Computed values

r2SCAN+rVV10 run on cubic Fe(100)/cubic BP(100) interface finished: shortest film–substrate distance = 2.22 angstrom
r2SCAN+rVV10 run on fcc Ag(100)/cubic SrS(100) interface finished: shortest film–substrate distance = 2.79 angstrom, dipole potential step across the interface = 1.54 eV
r2SCAN+rVV10 run on rhombohedral HgIn(01-12)/cubic K2PtCl6(100) interface finished: shortest film–substrate distance = 2.80 angstrom, dipole potential step across the interface = -0.13 eV
r2SCAN+rVV10 run on Fd-3m MgAl2O4(100) on Fm-3m CaSe(100) finished: shortest film–substrate distance = 2.15 angstrom
r2SCAN+rVV10 run on Pm-3m ScRh3(100) on F-43m ScNiBi(100) finished: shortest film–substrate distance = 2.43 angstrom, dipole potential step across the interface = 1.15 eV
r2SCAN+rVV10 run on tetragonal FePt(001)/cubic ScF3(100) interface finished: shortest film–substrate distance = 1.98 angstrom, dipole potential step across the interface = -0.940 eV
r2SCAN+rVV10 run on hexagonal Ti(0001)/tetragonal CdZnTe2(100) [zincblende (110)] interface finished: shortest film–substrate distance = 2.61 angstrom, dipole potential step across the interface = -0.0725 eV